Computed values

PET-OMAD-S (machine-learned potential) gives HfGe₂TiO₈ in Cmm2, no. 35 a lowest optical phonon frequency at Γ (imaginary shown as negative) of 78.18 cm^-1, a mean linear thermal expansivity at 300 K of 5.767 ppm/°C, a Grüneisen parameter at 300 K of 1.245, a constant-pressure heat capacity at 300 K of 224.3 J/(mol K) and an absolute entropy at 298.15 K of 209.0 J/(mol K). r²SCAN gives Sr₅Bi₃O₁₂ in P1̄, no. 2 a ΔE_hull of 8 meV per atom, a cohesive energy per atom of 4.64 eV/atom, a DOS at EF of 0.14 per eV per atom, a bare electronic specific heat coefficient γ of 6.8 mJ/(mol K²), a theoretical density of 6.75 g cm⁻³ and a formation energy per atom including spin-orbit coupling of -2.075 eV/atom. PBEsol+DMFT gives HfV₂N in Cmmm, no. 65 (keeping the HfTi₂N lattice) an electronic heat capacity coefficient of 24.744 mJ/(mol K²). r2SCAN+rVV10 predicts that Co₃RhTe₈ in C2/m, no. 12 has a ΔE_hull of 29 meV per atom, a cohesive energy per atom of 3.64 eV/atom, a DOS at EF of 0.44 per eV per atom, a bare electronic specific heat coefficient γ of 12.6 mJ/(mol K²), a theoretical density of 7.86 g cm⁻³ and a formation energy per atom including spin-orbit coupling of -0.237 eV/atom.